First-principles data

1. PdGe(111)/PtTe<sub>2</sub>(0001) interface: r2SCAN+rVV10 work of separation (WoS) 1.08 J m⁻², minimum interfacial distance 2.60 Å, ΔΦ (PdGe relative to PtTe<sub>2</sub>) 0.173 eV
2. Pmc21 AlGaN2(010) [wurtzite (10-10)] on P42/mnm MnF2(100): r2SCAN+rVV10 work of separation (WoS) 1.83 J m⁻², minimum interfacial distance 1.88 Å, interface dipole potential step ΔV -1.29 eV
3. LaCd(100)/CaSb<sub>2</sub>O<sub>6</sub>(10-11) interface: r2SCAN+rVV10 (remark: this method failed a lab check: work of separation) work of separation (WoS) 4.28 J m⁻²
4. Pm-3m BaZrO3(100) on Pnma MoO3(100): r2SCAN+rVV10 work of separation (WoS) 0.473 J m⁻², minimum interfacial distance 2.44 Å, interface dipole potential step ΔV -1.05 eV